Calculated properties

crystal  symmetry  system  theory  cell volume per atom [Å^3/atom]
NaCdI3  R-3  -1% biaxial strain in the (0001) plane  PET-OMat-S (machine-learned potential)  37.8
TiPd8Al2 intermetallic  Immm, orthorhombic  -  r²SCAN  15.0